Calculated properties

When NNb2O5Sr2 (space group P4/mmm) is calculated with r2SCAN meta-GGA, the cell volume per atom is 13.2 Å³ per atom.